Computed values

LiRh4GaO8 [F-43m], neutral Ga-on-Rh antisite, 56-atom cell, from the pure elements | DFT-HSE06 (remark: doubtful: it includes the strain energy of another functional's geometry) | defect formation energy -2.62 eV
hexagonal CdS (10-10)/InSe (0001) (P63/mmc) heterojunction | r2SCAN+rVV10 with HSE06 band edges | valence offset (film less substrate) -0.413 eV | conduction offset (film less substrate) 0.656 eV
Sr2YAlS5 [Cmc21], 600 K | DFT-r2SCAN | median speed (heat carriers along the worst direction) 2.2 km/s | median lifetime (heat carriers along the worst direction) 7.7 ps
Mn2TaSe6 [R-3] | r2SCAN+rVV10 | exfoliation energy 22.4 meV/Å² | exfoliation energy without the dispersion term 5.4 meV/Å²
3R-LiTiS2 | DFT-r2SCAN | field gradient's asymmetry (S) 0.00 | quadrupole coupling size (S) 0.843 MHz | highest NQR line (S) 0.421 MHz
hexagonal GaN (10-10)/tetragonal CaMoO4 (101) heterojunction | r2SCAN+rVV10 with HSE06 band edges | valence offset (film less substrate) 2.02 eV | conduction offset (film less substrate) 0.40 eV
Al3GaO4 [C2], +2% biaxial strain parallel to (001), zero out-of-plane strain | DFT (LDA) | hole mass (harmonic mean over directions) 1.287 m_e
Ir2OsO6 [Pbcn] | DFT-r2SCAN | bulk modulus 259 GPa
BaAgSb [P63/mmc], Mn on Ag's site | r2SCAN+rVV10 with HSE06 band edges | zero phonon line (electron capture at charge +1) 0.30 eV | relaxation energy (electron capture at charge +1) 0.14 eV | mean phonon energy (electron capture at charge +1) 14 meV | lower bound on the Huang Rhys factor (electron capture at charge +1) 10.7 | classical barrier to nonradiative capture (electron capture at charge +1) 0.04 eV
Ti2MnAl [F-43m], double counting: fixed, bands: pbesol, kelvin: 600 | PBEsol+DMFT at 600 K with a fixed double counting, paramagnetic | paramagnet's gap by DMFT 0.0 eV | paramagnet's largest lasting local moment along one axis by DMFT 1.14 μB | largest instantaneous local moment along one axis by DMFT 2.49 μB
Rh2CoBi [I4/mmm] | WC | calculated band gap 0.00 eV
SrAu2Se2 [I41/amd] | r2SCAN+SOC | valence spin splitting 0.00 meV | valence spin splitting coefficient α 0.00 eV Å | conduction spin splitting 0.00 meV | conduction spin splitting coefficient α 0.00 eV Å
Y4GeO8 [Pnma] | DFT-r2SCAN | rms displacement at 298 K (Y, a) 0.075 Å | rms displacement at 298 K (Y, b) 0.064 Å | rms displacement at 298 K (Y, c) 0.065 Å | rms displacement at 298 K (Ge, a) 0.071 Å | rms displacement at 298 K (Ge, b) 0.064 Å | rms displacement at 298 K (Ge, c) 0.060 Å
InAs–In0.6875Al0.3125As0.6875Sb0.3125 heterointerface, strained to InAs (110) | HSE06+SOC | electron barrier from the first layer into the second 0.493 eV | hole barrier from the first layer into the second -0.159 eV | calculated first layer's gap 0.300 eV | calculated second layer's gap 0.634 eV
spinel Na2MoO4 | RPBE | energy of formation -1.99 eV per atom [expt.: formation enthalpy -2.25 eV/atom (298 K)]
FeAl2B2 [P4/mbm] | DFT-PBEsol | lowest optical phonon at the zone centre (negative if imaginary) 211.1 cm⁻¹